First-principles data

| Crystal | Symmetry | Functional | Result |
|---|---|---|---|
| rhombohedral Mn<sub>3</sub>Fe<sub>3</sub>Co<sub>5</sub>Si<sub>5</sub> | R3m | DFT-PBEsol | unit-cell volume (hexagonal axes) 507.3 Å³; number of atoms in the cell 48 |
| Cd6S3Se2Te | P4/mmm | CHGNet 0.3.0 (machine-learned potential) | volume of the unit cell (12 atoms) 291.5 Å³ |
| tetragonal Mg<sub>2</sub>SnSe<sub>4</sub> | I-42m | DFT-PBEsol | volume of the unit cell 394.8 Å³; number of atoms in the cell 14; volume per atom 28.20 Å³ |
| trigonal SnO<sub>2</sub> | P3<sub>1</sub>21 | DFT-PBEsol | unit cell volume (Z = 3) 148.1 Å³ |
| Cu2CdTiSe4 | Pmm2 | DFT-r2SCAN | conventional cell volume 187.7 Å³; number of atoms in the cell 8 |
| rhombohedral CSi<sub>9</sub> | R3m | MACE-MPA-0 (machine-learned potential) | volume of the conventional unit cell (hexagonal axes, 30 atoms) 556.0 Å³ |
| BaPtO3 | P63/mmc | DFT-PBE | volume of the conventional unit cell 157.7 Å³; number of formula units Z 2 |
| trigonal HfTi<sub>3</sub>Ga<sub>2</sub> | P-3m1 | MACE-MPA-0 (machine-learned potential) | cell volume 101.9 Å³; number of atoms in the cell 6; volume per atom 16.98 Å³ |
| tetragonal Cr<sub>2</sub>BeB<sub>2</sub> | P4/mbm | DFT-r2SCAN | unit cell volume (10 atoms) 82.50 Å³ |
| orthorhombic Pt<sub>3</sub>Rh<sub>3</sub>Al<sub>2</sub> | Pmmm | DFT-r2SCAN | conventional cell volume 113.5 Å³; number of atoms in the cell 8; volume per atom 14.19 Å³ |
| cubic Hf<sub>4</sub>C<sub>3</sub>N | Pm-3m | DFT-r2SCAN | cell volume V (Z = 1) 98.08 Å³ |
| orthorhombic In<sub>3</sub>Al<sub>2</sub>AsSb<sub>4</sub> | Imm2 | DFT-r2SCAN | volume of the conventional unit cell 627.6 Å³; number of formula units Z 2 |
| InGaAl2P4 | R3m | GFN1-xTB (tight binding) | cell volume (hexagonal axes, 24 atoms) 545.0 Å³ |
| tetragonal Cs<sub>2</sub>AgZnF<sub>6</sub> | I4/mmm | DFT-r2SCAN | volume of the conventional unit cell 327.2 Å³; number of formula units Z 2 |
| hexagonal HfWN<sub>2</sub> | P-6m2 | PET-OMat-S (machine-learned potential) | unit cell volume (Z = 1) 44.07 Å³; volume per atom 11.02 Å³ |
| Mg2CdGe3O6 | Cm | DFT-r2SCAN | volume of the unit cell 342.1 Å³; number of formula units Z 2 |
| cubic Ba<sub>16</sub>Zn<sub>8</sub>OsW<sub>7</sub>O<sub>48</sub> | Fm-3m | DFT-r2SCAN | volume of the unit cell 4288 Å³; number of formula units Z 4; volume per atom 13.40 Å³ |
| Ge2ZrSiO6 | Pmm2 | DFT-PBEsol | conventional cell volume 121.4 Å³; number of formula units Z 1; volume per atom 12.14 Å³ |
| orthorhombic Mn<sub>3</sub>Rh<sub>5</sub> | Amm2 | DFT-r2SCAN | cell volume 220.3 Å³; number of atoms in the cell 16; volume per atom 13.77 Å³ |
| omega-Zr | P6/mmm | DFT-r2SCAN | conventional cell volume 69.42 Å³; number of atoms in the cell 3 |
| tetragonal MgPdSn | P4/nmm | DFT-r2SCAN | cell volume V 122.2 Å³; number of formula units Z 2 |
| tetragonal Fe<sub>5</sub>Ir | P4/mmm | DFT-PBEsol | unit cell volume (6 atoms) 68.97 Å³ |
| tetragonal AuAg | P4/mmm | DFT (LDA) | volume of the unit cell (2 atoms) 32.81 Å³ |
| rutile TiO2 | P42/mnm | DFT-PBE | unit-cell volume 64.03 Å³; number of formula units Z 2 |